V5Rh3 (P-4m2) by r²SCAN -> unit-cell volume (Z = 1) 107.6 Å³
TaNbRu2 (P4/mmm) by MACE-MPA-0 (machine-learned potential) -> volume of the conventional unit cell (4 atoms) 64.08 Å³
3C-silver by r2SCAN+D4 -> conventional cell volume (4 atoms) 68.19 Å³
HfScIr2 (Fm-3m) by OFR2 -> unit cell volume 268.8 Å³, number of atoms in the cell 16, volume per atom 16.80 Å³
CsZr6CI14 (Cmce) by r2SCAN+rVV10 -> cell volume (Z = 4) 2955 Å³, volume per atom 33.58 Å³
Zr3Cu4Pb2 (P-62m) by GGA-PBEsol -> unit cell volume 160.9 Å³, number of atoms in the cell 9, volume per atom 17.88 Å³
V3GaN (Cmcm) by MACE-MPA-0 (machine-learned potential) -> unit cell volume 239.2 Å³, number of formula units Z 4, volume per atom 11.96 Å³
spinel Sn3N4 (Fd-3m) by PET-OMAD-S+D3(BJ) (machine-learned potential) -> conventional cell volume 724.7 Å³, number of formula units Z 8
Zn2HgAsI3 (Pm) by GGA-PBEsol -> conventional cell volume 234.1 Å³, number of formula units Z 1
FeAl (iron monoaluminide) (Pm-3m) by GGA-PBE -> unit cell volume (2 atoms) 23.74 Å³, volume per atom 11.87 Å³
CdAu2Ag6Zn3 (C2/m) by GGA-PBEsol -> unit cell volume 390.5 Å³, number of atoms in the cell 24, volume per atom 16.27 Å³
NaAgCdS2 (P3m1) by r²SCAN -> cell volume V 108.5 Å³, number of atoms in the cell 5, volume per atom 21.71 Å³